Calculated properties

## Ca2Cl5Cs [Immm, No. 71]
r2SCAN+rVV10 results
distance between the nearest calcium and chlorine atoms: 2.71 Å
distance between the nearest cesium and chlorine atoms: 3.51 Å

## Ag3NbSe2S2 [Cmm2], Ag on Nb's site
r2SCAN+rVV10 with HSE06 band edges results
remark: further charges may be stable
number of unpaired electrons per defect of charge -1: 1
number of unpaired electrons per defect of charge -2: 2
number of unpaired electrons per defect of charge -3: 1

## Co4MgTb [F-43m, No. 216]
r²SCAN results
real relative permittivity (n² − k²) at 633 nm: -11
absorptive part ε2 of the complex permittivity for 633 nm light: 20

## YRh2Sn [P63/mmc], neutral Y vacancy, 32-atom cell, from the pure elements
GGA-PBEsol results
defect formation enthalpy ΔHf: 4.66 eV

## Zr2Pd3Zn [P4mm]
r²SCAN results
average Bader volume of Zr: 13.5 Å^3
average Bader volume of Pd: 20.1 Å^3
average Bader volume of Zn: 15.6 Å^3

## Ba4Sr2Ca5 [Pbam]
r²SCAN results
number of electrons per f.u. not assigned to any atom: 0.14

## Sc3Sn2Zn4 [C2/m, No. 12]
r²SCAN results
formation energy: -0.47 eV per atom

## Co3Mo2Al [P4/mmm]
GGA-PBEsol results
volume per atom: 12.1 A^3/atom

## B1 yttrium nitride, (110) slab, YN-terminated, with YN beneath, from the bulk band edges
HSE results
surface electron affinity χ: 2.45 eV

## AlCY [Cmcm, No. 63]
r2SCAN+rVV10 results
electric field gradient Vzz at Y: -11.3 ×10²¹ V/m²
EFG asymmetry (Y): 0.26
electric field gradient Vzz at Al: 2.35 ×10²¹ V/m²
EFG asymmetry (Al): 0.05
Al quadrupolar coupling magnitude: 8.35 MHz
highest ν_NQR(Al): 2.50 MHz

## CsLuCuTe3 [P21/m]
r2SCAN+rVV10 results
Bader partial charge averaged over Cs sites: 0.78 e
Bader partial charge averaged over Lu sites: 1.77 e
Bader partial charge averaged over Cu sites: 0.22 e
Bader partial charge averaged over Te sites: -0.92 e

## cubic zinc selenide, temperature: 300
r²SCAN results
c-axis lattice thermal conductivity at 300 K from the Boltzmann transport equation with r2SCAN: 19.69 W m⁻¹ K⁻¹
experimental value: thermal conductivity = 18 W/(m K) (cubic, single crystal)

## C2H12N6O6S2Zn [Fdd2, No. 43]
r2SCAN+rVV10 results
E_above_hull: 83 meV atom⁻¹
cohesive energy: 4.05 eV per atom
volumetric mass density: 1.91 g cm⁻³

## AgBrCl3Na3 [Pm-3m, No. 221]
AM05 results
mean high-frequency relative permittivity: 3.231
directionally averaged long-wavelength refractive index: 1.797
refractive index difference ne − no: 0.000

## CoNi4Sc5 [P4/mmm, No. 123]
r²SCAN results
elastic constant C11: 179 GPa
elastic constant C12: 71.9 GPa
elastic constant C13: 83.3 GPa
elastic constant C33: 174 GPa
elastic constant C44: 52.5 GPa
elastic constant C66: 55.2 GPa

## MgCdZn2O4 [R3m], +1% biaxial strain in the (11-20) plane
r²SCAN results
strain along the (11-20) plane normal: -1.016 %

## BCa2ClO3 [P2_1/c, No. 14], conduction-band electrons
r2SCAN + SOC results
(PF/τ)_max (300 K, abs(S) ≥ 100 μV/K): 2.9 ×10¹⁰ W/(m K² s)
(PF/τ)_max (600 K, abs(S) ≥ 100 μV/K): 7.8 ×10¹⁰ W/(m K² s)

## ordered MoTe0.5SeS0.5 [P3m1, No. 156]
HSE06 + SOC results
ratio of electrical conductivity to relaxation time at 300 K without doping: 13 ×10¹⁸ per Ω m s
ratio of electrical conductivity to relaxation time at 600 K without doping: 14 ×10¹⁸ per Ω m s
ratio of electrical conductivity to relaxation time at 900 K without doping: 15 ×10¹⁸ per Ω m s

## B4Mo2NbW [Amm2, No. 38], (102) slab, Nb-terminated, with 2 B beneath
r²SCAN results
work function Φ: 4.22 eV

## Ag3Bi3Se8Sn [R-3m, No. 166], conduction-band electrons
HSE06 + SOC results
peak relaxation-time-normalized power factor at 300 K: 11 ×10¹⁰ W/(m K² s)
peak relaxation-time-normalized power factor at 600 K: 26 ×10¹⁰ W/(m K² s)
peak relaxation-time-normalized power factor at 900 K: 37 ×10¹⁰ W/(m K² s)

## SnSi3S4Te4 [P1]
DFT-LDA results
volume per atom: 28.0 A^3/atom

## GaV3O9 [C2/c]
r2SCAN+U results
formation energy: -2.27 eV per atom

## AlSi5Y3 [P-62m, No. 189], spin-orbit: if heavy
r²SCAN results
logarithmic average phonon frequency ω_log in r2SCAN, including any spin-orbit correction: 17.2 meV
clean-limit London penetration depth (r2SCAN, with any spin-orbit correction): 54 nm
clean-limit coherence length (r2SCAN, with any SOC correction): 111 nm
relative width of the superconducting gap distribution on the Fermi surface in r2SCAN, with any spin-orbit coupling correction: 31 %
λep⟨(ħω)²⟩ in r²SCAN, including any correction for spin–orbit coupling: 423 meV²

## CuMnO8Pu2 [Cmmm, No. 65]
r2SCAN+U results
occupation n_3d per Cu atom: 9.1
centre of gravity of the occupied Cu 3d states with respect to the top of the valence band: -2.42 eV
occupation n_3d per Mn atom: 4.8
centre of gravity of the occupied Mn 3d states with respect to the top of the valence band: -4.49 eV
occupation n_6d per Pu atom: 1.4
centre of gravity of the occupied Pu 6d states with respect to the top of the valence band: -4.00 eV